Computed values

Calculations on Hf3S (Cmcm) with Eliashberg theory (on r2SCAN's linear response, with PBEsol's spin-orbit correction) yield a Sommerfeld coefficient γ in r2SCAN, with any correction for spin-orbit coupling of 9.73 mJ/(mol K²), a superconducting temperature by anisotropic Eliashberg theory in r2SCAN, with any correction for spin-orbit coupling of 2.5 K, an electron-phonon coupling λ of 0.64, a superconducting temperature by isotropic Eliashberg theory in r2SCAN, with any correction for spin-orbit coupling of 2.0 K, a spread of the superconducting gap over the Fermi surface in r2SCAN, with any correction for spin-orbit coupling of 57 % and a London penetration depth without defects in r2SCAN, with any correction for spin-orbit coupling of 86 nm.